Calculated properties

formula & space group & theory & exfoliation energy normalised by in-plane area [meV/Å^2] & energy per atom required to isolate a layer from the bulk [meV atom⁻¹] & exfoliation energy from a more stable stacking [meV/Å^2] \\
\hline
YAt$_{3}$ & C2/m & r2SCAN+rVV10 & 12.3 & 77 & 12.9 \\